formula; symmetry; functional; result
C₄H₁₄Br₄N₂Sn; P2₁/c; r²SCAN+rVV10; "mean Bader basin volume (N) 10.1 Å³; mean Bader basin volume (H) 6.1 Å³; mean Bader basin volume (Sn) 13.7 Å³; mean Bader basin volume (C) 9.0 Å³; mean Bader basin volume (Br) 38.4 Å³"
Ca4TlPb3; P4/mmm; r2SCAN; "mean Bader basin volume (Ca) 15.8 Å³; mean Bader basin volume (Tl) 40.3 Å³; mean Bader basin volume (Pb) 44.7 Å³"